DFT results

| crystal | symmetry | system | method | remark | result |
|---|---|---|---|---|---|
| CdCa₂As₂ | Cmc2₁ | - | r2SCAN+SOC | - | undoped carriers of each sign (900 K) 1.2e+16 per cm³ |
| CoIrSi | P4/nmm | - | TPSS | - | density of states within about 0.2 eV of the Fermi level 1.080 states/eV per atom |
| LiHoGe | P-62m | electrons | r2SCAN+SOC | The undoped crystal's own electrons and holes change the coefficient by 10 μV/K or more up to 10²⁰ per cm³ at 300 K, up to 10²⁰ at 600 K and up to 10²⁰ at 900 K, and the second set's often at heavier doping and lower temperature too. Those values hang on the overlap, and on giving electrons and holes the same relaxation time. r2SCAN can close a real gap. In the DFT code and without spin-orbit coupling, HSE06 gives these bands no gap | Seebeck coefficient at 600 K (doping 1e+18 per cm³) -33 μV/K; Seebeck coefficient at 600 K (doping 1e+19 per cm³) -36 μV/K; Seebeck coefficient at 600 K (doping 1e+20 per cm³) -57 μV/K; Seebeck coefficient at 600 K (doping 1e+21 per cm³) -27 μV/K |
| CrMo2O6 | P21/c | - | r2SCAN+U | - | volume 10.9 Å³/atom |
| Sc8Al2Sn | C2/m | - | r2SCAN meta-GGA | - | plasma frequency 1.51 eV; rms Fermi velocity 1.88 ×10⁵ m/s; resistivity times mean free path 43.2 ×10⁻¹⁶ Ω m²; lowest plasma frequency 1.34 eV; highest plasma frequency 1.62 eV; resistivity times mean free path along best axis 37.9 ×10⁻¹⁶ Ω m² |
| o'-P₂O₅ | Pnma | temperature: 600 K | r2SCAN+rVV10 | - | lattice thermal conductivity 4.0 W/(m K); isotopically pure lattice thermal conductivity 4.1 W/(m K); lattice thermal conductivity in 100 nm grains 3.6 W/(m K); lattice thermal diffusivity 1.3 mm²/s; isochoric heat capacity 3.02 MJ/(m³ K); heat capacity weighted anharmonic linewidth percent of frequency 2.9 |
| TiS | Pnma | - | r2SCAN meta-GGA | - | permittivity at 633 nm (ε1) 0.69; permittivity at 633 nm (ε2) 16 |
| RaCl₄ | C2/m | - | r2SCAN+rVV10 | - | hole mass (at 5° from c) 0.84 m_e; hole mass (at 5° from the normal to the bc plane) 5.0 m_e; hole mass (along b) 5.8 m_e |
| RuRbSe₂ | C2/c | under 1.5 GPa | MACE-MPA-0 (machine-learned potential) | - | volume 27.3 Å³/atom |
| amorphous Ge7Se68S25 | - | - | r2SCAN+rVV10 | a learned potential made the glass; this method failed its lab check; its conductivities tend to be low | Allen-Feldman thermal conductivity (600 K) 0.129 W/(m K) |
| TiCu2 | Cmcm | (100) surface, ending in Cu over Ti | r2SCAN meta-GGA | - | outer atoms move out from slab middle (Cu) 0.03 Å |
| C₂H₆Cl₅SeTa | Cmc2₁ | ε_biax = +2% in the (001) plane, all other strains zero | r2SCANh | - | calculated smallest direct gap 3.285 eV |
| Mn₃V₂Ge | Immm | double counting: fixed, bands: r2scan, kelvin: 600 | r2SCAN+DMFT at 600 K with a fixed double counting | - | magnetic ions' share of the states at the poorer edge of the gap by DMFT, taken as 0 if there is no gap or a wide band sets it 0.00 % |
| Sn₃Ni₁₂Mn | P4/mmm | - | r2SCAN meta-GGA | - | magnetisation 0.41 T; spin polarisation at Fermi level -50 % |
| SrGe₃S₄ | Pm | temperature: 600 K | r2SCAN meta-GGA | - | lattice thermal conductivity 1.0 W/(m K); isotopically pure lattice thermal conductivity 1.0 W/(m K); lattice thermal conductivity in 100 nm grains 0.92 W/(m K); lattice thermal diffusivity 0.55 mm²/s; isochoric heat capacity 1.82 MJ/(m³ K); heat capacity weighted anharmonic linewidth percent of frequency 6.8 |
| La3SiTe2 | Immm | - | r2SCAN+rVV10 | - | volume 32.8 Å³/atom |